Simulation summary

tetragonal (NH<sub>4</sub>)<sub>8</sub>(ClO<sub>4</sub>)(IO<sub>4</sub>)<sub>7</sub> (space group P-4)
functional: HSE06+D3
net spin moment: 0.00 Bohr magnetons per atom

orthorhombic Zr<sub>4</sub>TiAl<sub>3</sub> (space group Pmma)
functional: r²SCAN
Fermi-level DOS projected onto Zr 4d orbitals (per eV per Zr atom): 0.71
Fermi-level DOS projected onto Ti 3d orbitals (per eV per Ti atom): 0.56
Fermi-level DOS projected onto Al 3p orbitals (per eV per Al atom): 0.22

triclinic CsSn<sub>15</sub>Te<sub>15</sub>I (space group P1)
functional: r²SCAN
ρ<sub>calc</sub>: 5.93 g/cm³
energy relative to competing phases: 51 meV/atom
atomization energy per atom: 2.96 eV per atom

KPaHf2N4 (space group R3m)
functional: r²SCAN
ρ<sub>calc</sub>: 9.94 g/cm³
energy relative to competing phases: 109 meV/atom
atomization energy per atom: 6.48 eV per atom
D(E<sub>F</sub>): 0.16 per eV per atom

trigonal Ir<sub>2</sub>Mg<sub>3</sub> (space group P-3m1)
functional: r²SCAN
remark: without LO-TO splitting
highest-frequency Γ mode without LO–TO splitting: 346 cm-1

orthorhombic Sr<sub>4</sub>CuIn<sub>3</sub> (space group Pmm2)
functional: r²SCAN
average Sr Bader charge: 1.30 e
average Cu Bader charge: -1.13 e
average In Bader charge: -1.35 e

RhTe(10-10) [P6<sub>3</sub>/mmc] grown on CrB(010) [Cmcm]
functional: r2SCAN+rVV10
interfacial work of separation: 2.23 J/m^2
shortest distance across the interface: 2.52 Å
contact potential across the interface: 0.559 eV

Gd3InO6 (space group R-3)
functional: r2SCAN+rVV10
formation enthalpy: -3.31 eV per atom